Simulation summary

At the r2SCAN+U level, Ca2NiPtO6 (P21/c) shows a ρλ figure of merit along the worst transport axis of 63.4 ×10⁻¹⁶ Ω m² and a spin polarization P of the electric current of 100 %.